Compound  Symmetry  Case  Functional  Result
C₁₅H₁₃N₃O₃  P1̄, no. 2  -  r2SCAN+rVV10  heat of formation -0.06 eV atom⁻¹
Mn₅Si₁.₅Ge₁.₅  P6₃/mcm, no. 193  substitutionally disordered alloy  r2SCAN  mixing energy 7.1 meV per atom; interaction parameter Ω 0.075 eV per shared site; net spin magnetization 1.82 Bohr magnetons per atom; density 6.65 g/cc; departure of the cell volume from Vegard's law (positive if larger) -0.2 %
Ca₃MoO₆  P2₁/c, no. 14  -  r2SCAN  one-dimensional rms displacement of Ca atoms at 0 K 0.049 Å; one-dimensional rms displacement of Mo atoms at 0 K 0.032 Å; one-dimensional rms displacement of O atoms at 0 K 0.060 Å
LiCa₂AlSi₂  Ibam, no. 72  -  r2SCAN  heat of formation -0.51 eV atom⁻¹
Ca₃Ga₂Ge₄O₁₄  C2, no. 5  -  r2SCAN  electron effective mass 0.40 m_0
BiSb₁₁  Cm, no. 8  -  r2SCAN+rVV10  elastic modulus c46 20.6 GPa
Ti₄AlC₂  Cmcm, no. 63  -  r2SCAN  elastic modulus c11 337 GPa; elastic modulus c12 106 GPa; elastic modulus c13 92.6 GPa; elastic modulus c22 288 GPa; elastic modulus c23 107 GPa; elastic modulus c33 288 GPa
Ti₃Sn₇O₂₀  Cmmm, no. 65  -  r2SCAN  shortest Ti–O distance 1.97 Å; shortest Sn–O distance 2.04 Å